First-principles data

intermetallic RhIr6 (space group R-3), copper dissolved at low concentration / r²SCAN / enthalpy of dissolution per Cu atom: 0.37 eV / solution energy of Cu at the solubility limit: 0.37 eV / ΔV per Cu atom: -1.4 Å^3 / excess of the dissolution enthalpy at saturation over its element-referenced value: 0.00 eV